{"formula": "ordered Hf0.5Ti0.5NbO4", "sg": "Cmm2", "xc": "MACE-MPA-0 (machine-learned potential)", "cell volume V [Å³]": 289.4, "number of atoms in the cell": 24}
{"formula": "PtCu3", "sg": "Pm-3m", "xc": "PET-OMAD-S (machine-learned potential)", "cell volume V (Z = 1) [Å³]": 49.28, "volume per atom [Å³]": 12.32}